Computed values

r²SCAN run on ScY2LaO in No. 123 finished: interband imaginary permittivity ε″ at 0.5 eV = 65, interband imaginary permittivity ε″ at 0.75 eV = 42, interband imaginary permittivity ε″ at 1 eV = 28, interband imaginary permittivity ε″ at 1.25 eV = 27, interband imaginary permittivity ε″ at 1.5 eV = 23, interband imaginary permittivity ε″ at 2 eV = 15
r²SCAN run on SnGa3Pd4Ca2 in No. 115 finished: interband imaginary permittivity ε″ at 3 eV = 4.9, interband imaginary permittivity ε″ at 5 eV = 5.6